First-principles data

When Y3Rh2Sn7 (No. 65) is calculated with DFT (r2SCAN), the reflectance (450 nm) is 54 %, the reflectance (550 nm) is 57 %, the reflectance (633 nm) is 56 % and the reflectance (650 nm) is 56 %.
We ran r2SCAN+rVV10 on InZrBr5 (No. 15) and found that its field gradient Vzz (In) is -3.70 ×10²¹ V/m², its field gradient's asymmetry (In) is 0.85, its quadrupole coupling size (In) is 69.1 MHz, its highest NQR line (In) is 10.8 MHz, its field gradient Vzz (Zr) is 14.9 ×10²¹ V/m² and its field gradient's asymmetry (Zr) is 0.34.
When Zn3RhSe4 (No. 215) is calculated with DFT (r2SCAN), the largest atomic moment is 1.57 μB, the magnetisation is 0.00 T and the lead of parallel spins over the best other order is -122.2 meV per magnetic atom.
When ThNiAl (No. 189) is calculated with DFT (r2SCAN), the calculated band gap with spin-orbit coupling is 0.00 eV.
When a Fe_Al center in Y3RhIn2Al3 (No. 157) (1 in every 9 substituted) is calculated with DFT-PBEsol, the density of states within about 0.4 eV of the Fermi level is 0.557 states/eV per atom, the spin polarisation near the Fermi level is -9.63 %, the net spin moment of the cell is 3.112 μB and the largest spin moment on one atom is 2.744 μB.
We ran DFT (r2SCAN) on Ca2Mg3Ir2Ga (No. 8) and found that its formation energy is -0.45 eV per atom.
We ran DFT (r2SCAN) on Ag3O (No. 162) and found that its phonon energy below which half of the resistivity at 77 K lies is 9.5 meV.
When Cd3ZnSe4 (P-43m) (on the lattice of Cd3ZnS4) is calculated with evGW@r2SCAN, the calculated smallest direct gap is 2.274 eV.
We ran DFT (r2SCAN) on BiPtS (No. 198) and found that its reflectance (450 nm) is 44 %, its reflectance (550 nm) is 47 %, its reflectance (633 nm) is 48 % and its reflectance (650 nm) is 48 %.
We ran DFT (r2SCAN) on TiMoFe4 (No. 216) and found that its permittivity at 633 nm (ε1) is 0.06 and its permittivity at 633 nm (ε2) is 32.
We ran DFT (r2SCAN) on RbCoMnSe3 (No. 11) and found that its formation energy is -0.81 eV per atom.
When Rb5AgP2 (No. 71) is calculated with hybrid DFT (HSE06), the calculated least direct gap is 0.51 eV and the calculated band gap with spin-orbit coupling is 0.51 eV.
When Ca8Rh2Au (Cm) is calculated with DFT (r2SCAN), the resistivity times mean free path along worst axis is 40.6 ×10⁻¹⁶ Ω m².
When Fr2LiMn3F12 (No. 148) is calculated with r2SCAN+U, the effective density of valence states at 300 K is 8.2e+19 per cm³, the distance to the next valence band of its spin is 0.82 eV and the distance to the valence top of the other spin is 2.43 eV.
We ran DFT (r2SCAN) on Rb5SiO4(OH) (No. 12) and found that its formation energy is -1.97 eV per atom.
We ran DFT (r2SCAN) on Si(111) contacted by HfSi2, with interfacial Au and found that its interface energy is 1.13 J/m².
We ran r2SCAN+rVV10 on C19H12BrN3O2 (No. 2) and found that its energy above hull is 343 meV/atom, its cohesive energy is 5.29 eV/atom and its density is 1.64 g/cm³.
We ran r2SCAN + spin-orbit coupling on n-type carriers in ZnAl2O4 spinel and found that its highest power factor over relaxation time (300 K) is 2.5 ×10¹⁰ W/(m K² s), its highest power factor over relaxation time (600 K) is 7.0 ×10¹⁰ W/(m K² s) and its highest power factor over relaxation time (900 K) is 13 ×10¹⁰ W/(m K² s).
We ran DFT (r2SCAN) on a random substitutional alloy of Ca0.5Sc0.5Cu2Si2 (No. 139) and found that its volume is 15.2 Å³ per atom.
We ran DFT (r2SCAN) on Li4Be3(PO4)3I (No. 218) and found that its shear modulus is 46.4 GPa, its Young's modulus is 115 GPa, its Poisson ratio is 0.24, its density is 2.86 g/cm³, its hydrostatic bulk modulus is 74.3 GPa and its universal anisotropy index is 0.16.
We ran DFT (r2SCAN) on Ti2V3C4 (No. 12) (P = 12 GPa) and found that its lowest optical phonon at the zone centre (negative if imaginary) is 236.0 cm⁻¹.
We ran DFT-PBEsol on RhTi3 (No. 221) (remark: doubtful: the cell is unstable against strain in DFT) and found that its elastic constant C11 is 118.1 GPa, its elastic constant C12 is 176.9 GPa and its elastic constant C44 is -22.69 GPa.
We ran DFT (r2SCAN) on MgMn3OTe3 (C2) and found that its volume is 25.5 Å³ per atom.
When a Pb_Bi center in sillenite Bi12SiO20 (at the allowed chemical potentials that minimize its formation energy) is calculated with r2SCAN with HSE06 band edges (remark: further charges may be stable), the formation energy with Fermi level at valence band top (charge 0) is 1.20 eV and the formation energy with Fermi level at valence band top (charge -1) is 2.02 eV.